- kagome FeGe: DFT-PBEsol unit cell volume 82.67 Å³, number of atoms in the cell 6, volume per atom 13.78 Å³
- NiCu$_2$Al in F$\bar{4}$3m, cubic: LAK volume of the conventional unit cell (Z = 4) 194.9 Å³, volume per atom 12.18 Å³
- TiSe$_2$ in P4$_2$/nmc, tetragonal: PET-MAD-S 1.6 (machine-learned potential) unit cell volume 131.6 Å³, number of formula units Z 2
- ordered In$_{0.5}$Ga$_{0.5}$O in C2/c, monoclinic: MACE-MPA-0 (machine-learned potential) unit cell volume (16 atoms) 294.0 Å³, volume per atom 18.38 Å³
- KNaMg$_2$As$_2$ in P4mm, tetragonal: DFT-r2SCAN volume of the unit cell 149.9 Å³, number of atoms in the cell 6
- SiBO$_2$N in Ima2, orthorhombic: DFT-r2SCAN cell volume (20 atoms) 281.8 Å³
- CdTeMoO6 in P-421m: PBE+D3(BJ) unit cell volume (18 atoms) 255.0 Å³
- FeF$_2$·2H$_2$O in Immm, orthorhombic: r2SCAN+rVV10 unit-cell volume 319.0 Å³, number of formula units Z 4
- ReCoP in Pnma: r2SCAN+rVV10 cell volume 139.7 Å³, number of atoms in the cell 12
- rock-salt PbSe in Fm-3m: DFT-PBEsol unit cell volume 227.0 Å³, number of atoms in the cell 8
- PtIn$_2$ in I4/mcm, tetragonal: optB88-vdW unit-cell volume 258.6 Å³, number of formula units Z 4, volume per atom 21.55 Å³
- CuSe in P4$_2$/mmc, tetragonal: MACE-MPA-0 (machine-learned potential) cell volume (4 atoms) 84.70 Å³, volume per atom 21.17 Å³
- Ga$_2$Al$_4$AsSb$_5$ in P3m1, trigonal: DFT-r2SCAN unit-cell volume (12 atoms) 337.5 Å³
- K2CN2 in C2/m: DFT-r2SCAN unit-cell volume (10 atoms) 179.1 Å³, volume per atom 17.91 Å³
- Au2In in Amm2: PET-MAD-S 1.6 (machine-learned potential) cell volume 236.7 Å³, number of atoms in the cell 12, volume per atom 19.73 Å³
- Zr$_2$CoPt in Pmc2$_1$, orthorhombic: HSE03 volume of the unit cell 140.3 Å³, number of atoms in the cell 8
- CoRhAl$_3$ in P3m1, trigonal: DFT-PBE unit-cell volume (Z = 1) 73.38 Å³
- AgScPBr in R3m, rhombohedral: MACE-MPA-0 (machine-learned potential) unit cell volume (hexagonal axes) 297.6 Å³, number of atoms in the cell 12
- TaW$_7$ in P2/m, monoclinic: GFN1-xTB (tight binding) unit cell volume (Z = 1) 133.9 Å³
- MoAg in Pm$\bar{3}$m, cubic: DFT-PBEsol unit cell volume 32.02 Å³, number of formula units Z 1
- MgBe$_2$N$_2$ in P$\bar{3}$m1, trigonal: r2SCANh unit cell volume (Z = 1) 37.60 Å³
- InAlSn$_4$As$_2$ in P$\bar{6}$m2, hexagonal: DFT-r2SCAN conventional cell volume (8 atoms) 205.4 Å³
- CoNi3Ge2 in P4mm: DFT-r2SCAN cell volume 71.61 Å³, number of formula units Z 1
- SrCa$_2$MgSi$_2$ in Pmn2$_1$, orthorhombic: DFT-PBE volume of the conventional unit cell (Z = 2) 343.7 Å³
- Li$_3$Cu$_2$SbO$_6$ in C2/c, monoclinic: DFT-r2SCAN conventional cell volume 479.0 Å³, number of atoms in the cell 48
- Ce$_5$AgSn$_3$ in P6$_3$/mcm, hexagonal: DFT-r2SCAN volume of the unit cell 533.9 Å³, number of atoms in the cell 18, volume per atom 29.66 Å³
- Ca$_2$CuZnSn$_2$ in P3m1, trigonal: DFT-r2SCAN volume of the unit cell 138.8 Å³, number of atoms in the cell 6
- HoRuGe in Pnma, orthorhombic: DFT-r2SCAN volume of the conventional unit cell 219.8 Å³, number of formula units Z 4
- Ba$_2$Si in Pnma, orthorhombic: PET-OMAD-S (machine-learned potential) unit cell volume 434.3 Å³, number of formula units Z 4, volume per atom 36.20 Å³
- HfZrC in P3m1, trigonal: DFT-r2SCAN unit cell volume 50.85 Å³, number of formula units Z 1, volume per atom 16.95 Å³
- MgZn3Te4 in Pmm2: LAK volume of the conventional unit cell 249.9 Å³, number of formula units Z 1
- Pt$_2$Si in P$\bar{6}$2m, hexagonal: DFT-r2SCAN unit-cell volume (Z = 3) 131.0 Å³, volume per atom 14.56 Å³